Simulation summary

- film of KMgH3(110) on Si(110): r2SCAN+rVV10 work of separation 1.76 J/m², shortest distance across 1.52 Å, interface dipole -2.09 eV